Simulation summary

[MS-PBEl] Cu2ZrP2 (P-3m1): unit cell volume = 76.86 Å³, number of atoms in the cell = 5
[r²SCAN+rVV10] K2CrSb2S6 (No. 12): unit cell volume = 547.8 Å³, number of formula units Z = 2